Simulation summary

Experimentally, CaRuO3 (Pnma) has a band gap of 0 eV (a metal, no gap). When orthorhombic perovskite CaRuO3 (bands: r2scan, kelvin: 600) is calculated with r2SCAN+DMFT on the frontier bands at 600 K, paramagnetic, the paramagnetic gap from DMFT on the frontier bands is 0.0 eV.